| crystal | space group | case | theory | remark | result |
|---|---|---|---|---|---|
| Nb-Fe-Co compound NbFe$_{4}$Co | F$\bar{4}$3m, cubic | - | HSE06 | - | theoretical band gap 0.00 eV |
| Hf$_{2}$ZrSn$_{2}$Se$_{10}$ (hafnium zirconium tin selenide) | P$\bar{1}$, triclinic | sulfur replacing selenium (next to 1 Hf and 2 Sn), substitution level 1/20 | rVV10 | - | density of states within about 0.4 eV of the Fermi level 0.301 states/eV per atom |
| Ti-Ta-Ni-Au compound TiTaNiAu | P4mm, tetragonal | - | r²SCAN | - | states at the Fermi level per eV per atom of its element (Ti 3d) 0.57; states at the Fermi level per eV per atom of its element (Ta 5d) 0.43; states at the Fermi level per eV per atom of its element (Ni 3d) 0.28; states at the Fermi level per eV per atom of its element (Au 5d) 0.048 |
| Sr$_{6}$Y$_{2}$Al$_{4}$O$_{15}$ (strontium yttrium aluminum oxide) | C2, monoclinic | conduction-band electrons | r²SCAN + SOC | - | Seebeck coefficient at 300 K (doping 1e+18 per cm³) -389 μV/K; Seebeck coefficient at 300 K (doping 1e+19 per cm³) -199 μV/K; Seebeck coefficient at 300 K (doping 1e+20 per cm³) -62 μV/K |
| YPd2Au8 | C2/m | - | r²SCAN | - | nearest neighbours (Pd–Au) 2.84 Å; nearest neighbours (Au–Au) 2.86 Å; nearest neighbours (Y–Au) 2.97 Å |
| α-magnesium bismuthide | P$\bar{3}$m1, trigonal | aluminum replacing magnesium, 2d position, fractional coordinates 1/3, 2/3, 0.37, growth conditions that best promote this defect | r²SCAN+rVV10 with HSE06 band edges | - | formation energy with Fermi level in mid gap 0.33 eV |
| pyrite platinum pernitride | - | uniaxial ε_[001] = +1.5%, ε$_{⊥}$ = 0 | r²SCAN | doubtful | hole mass (harmonic mean over directions) 0.248 m_e |
| MnNb$_{2}$S$_{4}$Se$_{2}$ | P3m1, trigonal | spin-paired calculation | rev-vdW-DF2 | doubtful: it includes the strain energy of another functional's geometry | energy relative to the ferromagnetic start 44.54 meV per Mn atom |
| C$_{14}$H$_{14}$Cu$_{2}$I$_{2}$N$_{4}$ | P$\bar{1}$, triclinic | - | r²SCAN+rVV10 shifted to the HSE06 gap | - | refractive index at 589 nm (at 50° from c) 1.86; refractive index at 589 nm (at 57° from a) 2.14; refractive index at 589 nm (at 36° from b) 2.35 |
| cubic SrCl$_{2}$(111) on tetragonal SrAu$_{2}$O$_{4}$(110) | - | - | r²SCAN+rVV10 | - | work of separation 1.09 J/m²; shortest distance across 2.31 Å; interface dipole 0.365 eV |
| Zr-Fe-Rh compound ZrFe$_{4}$Rh | F$\bar{4}$3m, cubic | - | r²SCAN | - | shear modulus 80.1 GPa; Young's modulus 208 GPa; Poisson ratio 0.30; density 8.41 g/cm³; hydrostatic bulk modulus 173 GPa; universal anisotropy index 0.09 |
| TaMoV$_{2}$C$_{2}$ (tantalum molybdenum vanadium carbide) | Pm, monoclinic | - | PET-OMat-S (machine-learned potential) | - | elastic Debye temperature 515.2 K |
| Rh-Au-Zn compound Rh$_{2}$AuZn$_{9}$ | P4/mmm, tetragonal | - | r²SCAN | - | mean Bader charge (Rh) -0.68 e; mean Bader charge (Au) -0.86 e; mean Bader charge (Zn) 0.25 e |
| Li$_{2}$SiO$_{3}$ (lithium metasilicate) | Cmc2$_{1}$, orthorhombic | - | r²SCAN | - | electron Frohlich coupling 2.08; electron polaron binding 196 meV; electron polaron mass 0.84 m_e; hole Frohlich coupling 4.62; hole polaron binding 452 meV; hole polaron mass 9.8 m_e |
| ZrTeS$_{2}$ | Pm, monoclinic | - | rev-vdW-DF2 | - | volume 23.5 Å³ per atom |
| Ra$_{3}$Lu$_{4}$O$_{9}$ (radium lutetium oxide) | R$\bar{3}$m, rhombohedral | - | DD-RSH-CAM with spin-orbit coupling | - | theoretical excess of the least direct gap over the band gap by DD-RSH-CAM 0.07 eV |
| HfWSi (hafnium tungsten silicide) | Pnma, orthorhombic | (100) surface plane, 13.8-Å-thick slab | r²SCAN | - | surface energy 3.34 J/m² |
| Mg6Sn2Si | Immm | at 300 K | r²SCAN | - | cubic forces at classical thermal displacements percent of harmonic 21; four phonon percent of heat carrying phonons scattering 5; tunnelling percent of conductivity 4 |
| La-Ga compound La$_{5}$Ga$_{2}$ | Ibam, orthorhombic | - | r²SCAN | - | absorption of a small sphere in water (400 to 700 nm) 14 μm²/μm³; absorption of a small sphere in water (700 to 1350 nm) 4.2 μm²/μm³ |
| Pd-Pt compound Pd$_{7}$Pt$_{3}$ | C2/m, monoclinic | - | r²SCAN | - | shear modulus 58.8 GPa; Young's modulus 161 GPa; Poisson ratio 0.37; density 14.7 g/cm³; hydrostatic bulk modulus 205 GPa; universal anisotropy index 1.2 |
| Fe-Co compound Fe$_{7}$Co | Im$\bar{3}$m, cubic | - | r²SCAN+DMFT at 600 K with a fixed double counting | - | magnetic ions' share of the states at the poorer edge of the gap by DMFT, taken as 0 if there is no gap or a wide band sets it 0.00 %; mean lasting moment of the Fe atoms by DMFT 1.82 μB |
| Cu$_{2}$FeSiSe$_{4}$ | I$\bar{4}$2m, tetragonal | - | r²SCAN | - | largest spin moment within a sphere 3.28 μB |
| Zr2NiAl8 | P4/mmm | - | r²SCAN | - | mean Bader charge (Zr) 0.86 e; mean Bader charge (Ni) -3.71 e; mean Bader charge (Al) 0.25 e |
| Ca$_{2}$HfTiAs$_{4}$ (calcium hafnium titanium arsenide) | P2/m, monoclinic | - | r²SCAN | - | colour CIELAB (L*) 66; colour CIELAB (a*) 5; colour CIELAB (b*) 0.00; colour CIELAB (C*) 5 |